DFT results

EAM (force field) predicts that CuAl2-type NiTa₂ (+2% biaxial strain in the (100) plane) has a strain energy of 4.961 meV/atom and an average in-plane stress (σxx + σyy)/2 (tensile > 0) of 2.484 GPa.